Simulation summary

Compound; Space group; System; Functional; Remark; Result
CaBi2HfO6; R3; electrons as charge carriers; HSE06 + SOC; -; "S (600 K, doping 1e+18 cm⁻³) -655 uV/K; S (600 K, doping 1e+19 cm⁻³) -457 uV/K; S (600 K, doping 1e+20 cm⁻³) -262 uV/K; S (600 K, doping 1e+21 cm⁻³) -92 uV/K"
LuIrSi; Pnma; holes; r2SCAN + SOC; The undoped crystal's own electrons and holes change the coefficient by 10 μV/K or more up to 10²¹ per cm³ at 300 K, up to 10²¹ at 600 K and up to 10²¹ at 900 K, and the second set's often at heavier doping and lower temperature too. Those values, of which some even have their sign reversed, hang on the overlap, and on giving electrons and holes the same relaxation time. HSE06 gives these bands no gap; "S (600 K, doping 1e+18 cm⁻³) -10 uV/K; S (600 K, doping 1e+19 cm⁻³) -10 uV/K; S (600 K, doping 1e+20 cm⁻³) -10 uV/K; S (600 K, doping 1e+21 cm⁻³) -9 uV/K"
Zn3InGaO6; R3m; positive charge carriers (holes); HSE06 + SOC; -; "S (600 K, doping 1e+18 cm⁻³) 699 uV/K; S (600 K, doping 1e+19 cm⁻³) 501 uV/K; S (600 K, doping 1e+20 cm⁻³) 303 uV/K; S (600 K, doping 1e+21 cm⁻³) 112 uV/K"
cubic rubidium hexabromostannate; -; positive charge carriers (holes); r2SCAN + SOC; -; "S (600 K, doping 1e+18 cm⁻³) 724 uV/K; S (600 K, doping 1e+19 cm⁻³) 526 uV/K; S (600 K, doping 1e+20 cm⁻³) 331 uV/K; S (600 K, doping 1e+21 cm⁻³) 150 uV/K"
LuTa3O9; P21/m; electrons as charge carriers; HSE06 + SOC; -; "S (600 K, doping 1e+18 cm⁻³) -690 uV/K; S (600 K, doping 1e+19 cm⁻³) -492 uV/K; S (600 K, doping 1e+20 cm⁻³) -298 uV/K; S (600 K, doping 1e+21 cm⁻³) -122 uV/K"
NaTl-type NaIn; -; positive charge carriers (holes); r2SCAN + SOC; The undoped crystal's own electrons and holes change the coefficient by 10 μV/K or more up to 10²¹ per cm³ at 300 K, up to 10²¹ at 600 K and up to 10²¹ at 900 K, and the second set's often at heavier doping and lower temperature too. Those values, of which some even have their sign reversed, hang on the overlap, and on giving electrons and holes the same relaxation time. r2SCAN can close a real gap. HSE06 gives these bands no gap; "S (600 K, doping 1e+18 cm⁻³) -24 uV/K; S (600 K, doping 1e+19 cm⁻³) -24 uV/K; S (600 K, doping 1e+20 cm⁻³) -22 uV/K; S (600 K, doping 1e+21 cm⁻³) 11 uV/K"
αII-vanadyl phosphate; -; positive charge carriers (holes); HSE06 + SOC; The holes are so heavy that they may hop rather than move in bands, which the calculation assumes; "S (600 K, doping 1e+18 cm⁻³) 889 uV/K; S (600 K, doping 1e+19 cm⁻³) 691 uV/K; S (600 K, doping 1e+20 cm⁻³) 492 uV/K; S (600 K, doping 1e+21 cm⁻³) 293 uV/K"
hafnium nitride bromide; Pmmn; positive charge carriers (holes); HSE06 + SOC; -; "S (600 K, doping 1e+18 cm⁻³) 569 uV/K; S (600 K, doping 1e+19 cm⁻³) 371 uV/K; S (600 K, doping 1e+20 cm⁻³) 174 uV/K; S (600 K, doping 1e+21 cm⁻³) 38 uV/K"
delta′-NbN; P63/mmc; electrons; r2SCAN + SOC; The undoped crystal's own electrons and holes change the coefficient by 10 μV/K or more up to 10²¹ per cm³ at 300 K, up to 10²¹ at 600 K and up to 10²¹ at 900 K, and the second set's often at heavier doping and lower temperature too. Those values, of which some even have their sign reversed, hang on the overlap, and on giving electrons and holes the same relaxation time. r2SCAN can close a real gap. HSE06 gives these bands no gap; "S (600 K, doping 1e+18 cm⁻³) 12 uV/K; S (600 K, doping 1e+19 cm⁻³) 12 uV/K; S (600 K, doping 1e+20 cm⁻³) 12 uV/K; S (600 K, doping 1e+21 cm⁻³) 10 uV/K"
Cs2KRh(CN)6; P21/c; positive charge carriers (holes); r2SCAN + SOC; The holes are so heavy that they may hop rather than move in bands, which the calculation assumes; "S (600 K, doping 1e+18 cm⁻³) 794 uV/K; S (600 K, doping 1e+19 cm⁻³) 596 uV/K; S (600 K, doping 1e+20 cm⁻³) 397 uV/K; S (600 K, doping 1e+21 cm⁻³) 196 uV/K"
BeAs2; P21/c; electrons as charge carriers; r2SCAN + SOC; The undoped crystal's own electrons and holes change the coefficient by 10 μV/K or more up to 10¹⁸ per cm³ at 900 K, and the second set's often at heavier doping and lower temperature too. Those values hang on the gap, and on giving electrons and holes the same relaxation time. r2SCAN usually makes a gap too narrow. HSE06 gives these bands a gap of 1.40 eV; "S (600 K, doping 1e+18 cm⁻³) -636 uV/K; S (600 K, doping 1e+19 cm⁻³) -438 uV/K; S (600 K, doping 1e+20 cm⁻³) -243 uV/K; S (600 K, doping 1e+21 cm⁻³) -69 uV/K"
C6H8O4Zn; P-1; electrons as charge carriers; r2SCAN + SOC; The electrons are so heavy that they may hop rather than move in bands, which the calculation assumes; "S (600 K, doping 1e+18 cm⁻³) -781 uV/K; S (600 K, doping 1e+19 cm⁻³) -583 uV/K; S (600 K, doping 1e+20 cm⁻³) -384 uV/K; S (600 K, doping 1e+21 cm⁻³) -187 uV/K"
Li4NCl; R-3m; electrons as charge carriers; HSE06 + SOC; -; "S (600 K, doping 1e+18 cm⁻³) -576 uV/K; S (600 K, doping 1e+19 cm⁻³) -379 uV/K; S (600 K, doping 1e+20 cm⁻³) -192 uV/K; S (600 K, doping 1e+21 cm⁻³) -65 uV/K"
calcium nitride hydride; Fd-3m; positive charge carriers (holes); HSE06 + SOC; -; "S (600 K, doping 1e+18 cm⁻³) 835 uV/K; S (600 K, doping 1e+19 cm⁻³) 636 uV/K; S (600 K, doping 1e+20 cm⁻³) 438 uV/K; S (600 K, doping 1e+21 cm⁻³) 243 uV/K"
SrTe3O8; P42/m; positive charge carriers (holes); HSE06 + SOC; -; "S (600 K, doping 1e+18 cm⁻³) 700 uV/K; S (600 K, doping 1e+19 cm⁻³) 502 uV/K; S (600 K, doping 1e+20 cm⁻³) 304 uV/K; S (600 K, doping 1e+21 cm⁻³) 114 uV/K"
AgCuGa2Te2Se2; C2; electrons as charge carriers; r2SCAN + SOC; The undoped crystal's own electrons and holes change the coefficient by 10 μV/K or more up to 10¹⁸ per cm³ at 900 K, and the second set's often at heavier doping and lower temperature too. Those values hang on the gap, and on giving electrons and holes the same relaxation time. r2SCAN usually makes a gap too narrow. HSE06 gives these bands a gap of 1.07 eV; "S (600 K, doping 1e+18 cm⁻³) -277 uV/K; S (600 K, doping 1e+19 cm⁻³) -123 uV/K; S (600 K, doping 1e+20 cm⁻³) -73 uV/K"
hexagonal Na3P; P63/mmc; holes; HSE06 + SOC; -; "S (600 K, doping 1e+18 cm⁻³) 766 uV/K; S (600 K, doping 1e+19 cm⁻³) 568 uV/K; S (600 K, doping 1e+20 cm⁻³) 370 uV/K; S (600 K, doping 1e+21 cm⁻³) 183 uV/K"
BiSF; Pnma; positive charge carriers (holes); HSE06 + SOC; -; "S (600 K, doping 1e+18 cm⁻³) 774 uV/K; S (600 K, doping 1e+19 cm⁻³) 575 uV/K; S (600 K, doping 1e+20 cm⁻³) 378 uV/K; S (600 K, doping 1e+21 cm⁻³) 186 uV/K"
Li7NbO6; R3; positive charge carriers (holes); HSE06 + SOC; -; "S (600 K, doping 1e+18 cm⁻³) 748 uV/K; S (600 K, doping 1e+19 cm⁻³) 550 uV/K; S (600 K, doping 1e+20 cm⁻³) 356 uV/K; S (600 K, doping 1e+21 cm⁻³) 187 uV/K"
Ag2GeS3; Cc; electrons as charge carriers; r2SCAN + SOC; The undoped crystal's own electrons and holes change the coefficient by 10 μV/K or more up to 10¹⁸ per cm³ at 900 K, and the second set's often at heavier doping and lower temperature too. Those values hang on the gap, and on giving electrons and holes the same relaxation time. r2SCAN usually makes a gap too narrow. HSE06 gives these bands a gap of 1.54 eV; "S (600 K, doping 1e+18 cm⁻³) -364 uV/K; S (600 K, doping 1e+19 cm⁻³) -181 uV/K; S (600 K, doping 1e+20 cm⁻³) -62 uV/K"
CdZnTe2; Cm; holes; r2SCAN + SOC; -; "S (600 K, doping 1e+18 cm⁻³) 551 uV/K; S (600 K, doping 1e+19 cm⁻³) 357 uV/K; S (600 K, doping 1e+20 cm⁻³) 185 uV/K; S (600 K, doping 1e+21 cm⁻³) 59 uV/K"